Simulation summary

1. Nb3W2Mo4 in P-3m1: MACE-MPA-0 (machine-learned potential) conventional cell volume 148.9 Å³, number of atoms in the cell 9
2. Mg3GeO in Pm-3m: hybrid DFT (HSE06) unit cell volume 73.98 Å³, number of formula units Z 1
3. α-cristobalite-like CO2 in P41212: MACE-MPA-0 (machine-learned potential) cell volume V 96.54 Å³, number of atoms in the cell 12
4. monoclinic TaMoSe4 in C2/m, monoclinic: PBE+D3(BJ) volume of the unit cell (Z = 4) 489.8 Å³, volume per atom 20.41 Å³
5. orthorhombic SrCu2GeSe4 in Ama2, orthorhombic: DFT (r2SCAN) unit-cell volume (32 atoms) 764.8 Å³
6. monoclinic Nb2V2Si3 in C2/m, monoclinic: DFT (PBEsol) cell volume V 200.0 Å³, number of atoms in the cell 14
7. Tl3BiSbCl9 in P3m1: DFT (PBE) unit cell volume (14 atoms) 488.9 Å³
8. monoclinic NaBa4B10O18BrF2 in P21/c, monoclinic: DFT (r2SCAN) unit-cell volume (72 atoms) 892.1 Å³
9. hexagonal Na2NBr in P-6m2, hexagonal: PET-MAD-S 1.6 (machine-learned potential) conventional cell volume 169.9 Å³, number of formula units Z 2, volume per atom 21.24 Å³
10. AlGaNAs in Pm: DFT (r2SCAN) unit cell volume 140.9 Å³, number of formula units Z 2
11. orthorhombic MoBr3 in Pmmn, orthorhombic: PET-OMATPES (a learned potential that was trained on r2SCAN), at its own relaxed structure and not DFT's (remark: in space group P6_3/mcm) cell volume 498.2 Å³, number of atoms in the cell 16
12. rhombohedral Tl8TeI3Cl3 in R-3m, rhombohedral: r2SCAN+rVV10 volume of the unit cell (hexagonal axes) 1715 Å³, number of formula units Z 3